First-principles data

Compound	Symmetry	Functional	Result
triclinic C14H14O2S2	P-1	r2SCAN+rVV10	2p orbital population per C atom (occupied states) 2.8; C 2p-band center vs. VBM (occupied states) -5.46 eV; 1s orbital population per H atom (occupied states) 0.6; H 1s-band center vs. VBM (occupied states) -5.82 eV; 2p orbital population per O atom (occupied states) 4.2; O 2p-band center vs. VBM (occupied states) -6.06 eV
tetragonal AgAuIn	I4mm	r2SCAN meta-GGA	5p orbital population per In atom (occupied states) 2.3; occupied In 5p band center relative to the Fermi level -3.72 eV